PBEsol+D3(BJ) run on trigonal AlGa₂As₃ (space group P3m1) finished: conventional cell volume = 134.9 Å³, number of atoms in the cell = 6, volume per atom = 22.49 Å³
HSE12s+SOC run on SrCa2Cu3O6 (space group C2/m) finished: unit cell volume (24 atoms) = 290.1 Å³, volume per atom = 12.09 Å³
PET-OMat-S (machine-learned potential) run on Mg2SiO4 (space group Fd-3m) finished: volume of the unit cell (56 atoms) = 541.7 Å³
r2SCAN run on tetragonal ordered Na₂.₅Li₀.₅Sb (space group P-4m2) finished: cell volume V = 196.5 Å³, number of atoms in the cell = 8
HSE06 run on ZnTiO3 (space group Pnma) finished: cell volume V = 197.6 Å³, number of atoms in the cell = 20, volume per atom = 9.878 Å³
PBEsol run on face-centered cubic Pt finished: unit cell volume (4 atoms) = 60.08 Å³
PW91 run on wurtzite InAs finished: conventional cell volume = 118.4 Å³, number of atoms in the cell = 4
r2SCAN run on monoclinic SnHgPbMgTe₄ (space group P2/m) finished: conventional cell volume (8 atoms) = 244.7 Å³
LDA run on cubic LaTiO3 (space group Pm-3m) finished: conventional cell volume (Z = 1) = 58.38 Å³, volume per atom = 11.68 Å³
r²SCAN+rVV10 run on monoclinic SnZnNa₂O₄ (space group Pc) finished: cell volume V (Z = 2) = 228.8 Å³, volume per atom = 14.30 Å³
r2SCAN run on Ba8Zn2Ga (space group C2/m) finished: conventional cell volume = 983.0 Å³, number of atoms in the cell = 22
r²SCAN+rVV10 run on rhombohedral AlAgCu₂Pt₇O₂ (space group R3m) finished: volume of the conventional unit cell (hexagonal axes, 39 atoms) = 518.7 Å³
PBE run on tetragonal Cu₂AgPt (space group I-4m2) finished: unit cell volume (Z = 2) = 115.2 Å³, volume per atom = 14.40 Å³
HSE06 run on defect chalcopyrite In₂CdTe₄ (space group I-4) finished: unit cell volume = 509.9 Å³, number of formula units Z = 2, volume per atom = 36.42 Å³
PBE run on hexagonal Ag₂Mg₄La₃ (space group P-6) finished: cell volume = 247.1 Å³, number of formula units Z = 1
PBE run on hexagonal Ni₄DyB (space group P6/mmm) finished: unit cell volume (Z = 2) = 149.4 Å³, volume per atom = 12.45 Å³
PBE+rVV10L run on hexagonal MoReTaP₃ (space group P-6) finished: unit cell volume (Z = 1) = 88.49 Å³
PBE run on orthorhombic Fe₆Tb₂SrAs₆ (space group Immm) finished: cell volume = 493.2 Å³, number of formula units Z = 2
PBE run on trigonal Yb₃La₂Br₁₂ (space group P-3) finished: cell volume (17 atoms) = 512.5 Å³
r²SCAN+SOC run on monoclinic GeS₂ (space group P2₁) finished: unit cell volume = 304.0 Å³, number of formula units Z = 4, volume per atom = 25.33 Å³
rVV10 run on monoclinic MoOBr₂I₂ (space group C2/m) finished: volume of the unit cell = 338.0 Å³, number of atoms in the cell = 12
PBE+D3 run on Heusler-type Mn₃Si finished: cell volume = 172.6 Å³, number of atoms in the cell = 16, volume per atom = 10.79 Å³
PET-MAD-S 1.6 (machine-learned potential) run on rhombohedral Sn₃Ru₄Si (space group R3) finished: unit cell volume (hexagonal axes) = 390.6 Å³, number of formula units Z = 3
HSE06 run on rhombohedral Cu₆Pt (space group R-3) finished: volume of the conventional unit cell (hexagonal axes, 21 atoms) = 262.6 Å³, volume per atom = 12.51 Å³
LDA run on tetragonal Mn₂GeTe₄ (space group I-42m) finished: cell volume = 409.5 Å³, number of atoms in the cell = 14, volume per atom = 29.25 Å³
r2SCAN run on hexagonal SnNi₃ (space group P6₃/mmc) finished: unit-cell volume (Z = 2) = 100.5 Å³
r²SCAN+D4 run on monoclinic P₂H₆SSe (space group P2₁) finished: volume of the unit cell = 305.0 Å³, number of formula units Z = 2, volume per atom = 15.25 Å³
r2SCAN run on tetragonal Be₂GeSiN₄ (space group I-42m) finished: volume of the unit cell = 140.0 Å³, number of formula units Z = 2, volume per atom = 8.750 Å³
PET-OMat-S (machine-learned potential) run on monoclinic CrTa₃Ti₄N₆ (space group C2/m) finished: conventional cell volume = 309.2 Å³, number of formula units Z = 2
AM05 run on rhombohedral SnP₂S₆ (space group R3) (remark: it relaxed far from the starting structure) finished: cell volume V (hexagonal axes, Z = 3) = 1027 Å³
r2SCAN run on trigonal SnTiSi (space group P-3m1) finished: volume of the unit cell (Z = 2) = 118.0 Å³
PET-MAD-S 1.6 (machine-learned potential) run on In8SeSTe6 (space group Cmm2) finished: unit cell volume (32 atoms) = 1018 Å³